[GAM] ZnSnSb2 (I-42d, No. 122): cell volume (16 atoms) = 554.3 Å³
[r2SCAN+D3(BJ)] BiSI (P21/m, No. 11): unit cell volume = 209.7 Å³, number of atoms in the cell = 6, volume per atom = 34.95 Å³
[HSE06] Ga4N2PSb (Cm): conventional cell volume (16 atoms) = 308.5 Å³
[PET-OMat-S (machine-learned potential)] CaCoCu4O6 (Pmm2, No. 25): cell volume V = 137.7 Å³, number of atoms in the cell = 12, volume per atom = 11.48 Å³
[GGA-PBEsol] Ba2Ir2Al7Sn (P2/m, No. 10): unit cell volume = 255.9 Å³, number of formula units Z = 1
[GGA-PBEsol] RbAgC2 (P4/mmm, No. 123): unit cell volume = 104.6 Å³, number of atoms in the cell = 4
[r2SCAN+U] MnReF6 (C2/m, No. 12): unit cell volume (16 atoms) = 245.4 Å³
[r²SCAN] ZrTiAl (P63/mmc, No. 194): cell volume V (6 atoms) = 111.2 Å³